Calculations on Pd3Sr2Si in R-3m with r2SCAN (remark: metallic, and in good metals electrons carry most of the heat) yield a bulk modulus divided by modulus of rigidity of 3.27, a P-wave velocity V_P of 4.12 km s⁻¹, a transverse sound velocity of 1.92 km s⁻¹, an average sound velocity of 2.16 km s⁻¹, a Debye temperature (Θ_D) of 238 K and a minimum phonon thermal conductivity of 0.60 W m-1 K-1.